GGA-PBEsol gives Zr2SnPt [No. 12] ((4,4) superlattice) an avg. distance from Sn to its 9 NNs of 2.961 Å and an avg. distance from Pt to its 9 NNs of 2.850 Å.
r²SCAN gives CaHf(AsO4)2 [I-4m2] (at 600 K) a lattice thermal conductivity along the a axis within a single 100 nm grain of 2.8 W/(m K), a single-grain lattice thermal conductivity κl (b axis, 100 nm grain) of 2.8 W/(m K) and a lattice thermal conductivity κL of an individual 100 nm crystallite along the c axis of 3.6 W/(m K).
HSE gives BaCuAs2 [No. 63] (remark: without LO-TO splitting) a highest phonon wavenumber at q = 0 (without LO–TO splitting) of 193 cm-1.
r2SCAN+rVV10 gives GeS [R3m] a ΔE_hull of 97 meV atom⁻¹, an atomization energy per atom of 3.77 eV per atom and a crystal density of 4.23 g cm⁻³. Measurements on GeS (Pnma) find a cohesive energy of 715 kJ/mol (heats of formation). Measurements on GeS (amorphous) find a density of 3.31 g/cm³.
r²SCAN predicts that ScSbSe3 [No. 160] has a magnetic moment of 0.00 μ_B/atom.
GFN1-xTB (tight binding) predicts that B2NP [No. 122] has an elastic tensor component C13 of 138.8 GPa, an elastic tensor component C33 of 442.6 GPa, an elastic tensor component C44 of 242.9 GPa, a Poisson's ratio (Hill) of 0.171, an empirically estimated Vickers hardness of 30.99 GPa and a longitudinal sound velocity vl (polycrystalline) of 12.74 km/s.
HSE06 with spin–orbit coupling predicts that conduction-band electrons in ordered Mg0.2Cd0.8Te [No. 160] has a Seebeck coefficient S at T = 900 K and doping concentration 1e+18 cm⁻³ of -368 μV K⁻¹, a Seebeck coefficient S at T = 900 K and doping concentration 1e+19 cm⁻³ of -183 μV K⁻¹ and a Seebeck coefficient S at T = 900 K and doping concentration 1e+20 cm⁻³ of -56 μV K⁻¹.
r2SCAN+rVV10 shifted to the HSE06 gap predicts that tin(II) bromide (SnBr2) [No. 62] has a photon energy hν at the 1 per micron onset of direct absorption of 3.18 eV, a calculated absorption edge offset above Eg of 0.04 eV, a photon energy hν at the 10 per micron onset of direct absorption of 3.73 eV, a direct-transition absorption coefficient α(589 nm) of 0.00 per μm and an ideal solar cell efficiency η (thickness L = 0.5 μm, direct absorption) of 2.7 %.
r²SCAN predicts that VHfCN [No. 109] has an electronic DOS in a window of about ±0.2 eV centered on the Fermi energy of 0.522 states/eV per atom.
r2SCAN+rVV10 gives NbP (103)/Au2O3 (100) (remark: this method failed a lab check: work of separation) a work of separation of 3.28 J m-2.
r2SCAN+U gives NaCaUBr6 [No. 163] an electric field gradient (EFG) Vzz at sodium nuclei of 0.038 ×10²¹ V/m², a Na quadrupolar asymmetry parameter ηQ of 0.00, a magnitude of the Na quadrupole coupling constant of 0.096 MHz, a highest NQR transition frequency for Na of 0.048 MHz, an electric field gradient (EFG) Vzz at calcium nuclei of 0.24 ×10²¹ V/m² and a Ca quadrupolar asymmetry parameter ηQ of 0.00.
r²SCAN predicts that CaPtZn2Ge [No. 44] has a N(EF) with SOC of 0.43 per eV per atom.
r2SCAN+U gives Mg2NiO4 [No. 74] (absolute temperature 600 K) a 50% thermal conductivity accumulation frequency at 100 nm grain size of 130 cm-1 and a 90% thermal conductivity accumulation frequency at 100 nm grain size of 348 cm-1.
r2SCAN+rVV10 predicts that F-43m GaAs(111)B on R-3m MgAl2Se4(0001) has a work of separation of 0.308 J m-2, a minimum atom–atom distance between film and substrate of 2.59 Å and an interface dipole Δ of 1.13 eV.
r²SCAN gives SrAl2Si2 [No. 164] a cell volume per atom of 22.6 Å^3/atom.
r²SCAN gives Eu3Pd2 [No. 148] a Eu 5d orbital occupancy per atom of 1.4, a normalized first moment of the occupied Eu 5d projected density of states about EF of -1.91 eV, a Eu 4f orbital occupancy per atom of 6.8, a normalized first moment of the occupied Eu 4f projected density of states about EF of -0.36 eV, a Pd 4d orbital occupancy per atom of 9.3 and a normalized first moment of the occupied Pd 4d projected density of states about EF of -3.01 eV.
HSE predicts that Ti2NbSi2 [P4/mbm] (-3% uniaxial strain along [110]) has a cell volume per atom of 15.0 Å^3/atom.
r²SCAN gives IrWO6 [No. 14] (remark: may be too low, without LO-TO splitting) a phonon cutoff frequency of 1010 cm-1.
HISS gives the (010) surface of SrO2 [Immm] (10.9 Å film) a calculated energy gap of 4.00 eV.
r2SCAN+rVV10 predicts that Ga5SnSb3Te [No. 1] has a shear modulus of elasticity of 31 GPa and an elastic modulus of 78 GPa.
r²SCAN gives Ho3Rh9Sn3Si2 [No. 189] a dimensionless electron–phonon coupling (EPC) strength λ of 0.20, a proportion of the total e-ph coupling strength λ carried by the three lowest-lying branches of 39 %, a superconducting transition temperature neglecting 4f magnetic moments of 0.00 K, a SC transition temperature including gap anisotropy in the absence of 4f moments of 0.00 K, a γ (with electron-phonon mass enhancement) of 8.5 mJ/(K² mol of formula units) and a total DOS at the Fermi level (both spins) of 0.18 per eV per atom.
r²SCAN predicts that TbZnSn2 [No. 129] has an electric field gradient (EFG) Vzz at zinc nuclei of -1.63 ×10²¹ V/m², a Zn quadrupolar asymmetry parameter ηQ of 0.00, a magnitude of the Zn quadrupole coupling constant of 4.81 MHz and a highest NQR transition frequency for Zn of 1.44 MHz.
PET-MAD-S 1.6 (machine-learned potential) gives ordered Ba0.5Ca0.5Mg2Bi2 [No. 67] a lowest Γ-point phonon frequency excluding acoustic modes (imaginary reported as negative) of 17.29 cm-1.
r²SCAN gives K4Ge2O[B4O8(OH)]2 [No. 15] a H 1s orbital occupancy per atom of 0.4, an occupied H 1s band centre relative to the VBM of -7.21 eV, a B 2p orbital occupancy per atom of 1.1, an occupied B 2p band centre relative to the VBM of -5.05 eV, an O 2p orbital occupancy per atom of 5.0 and an occupied O 2p band centre relative to the VBM of -3.10 eV.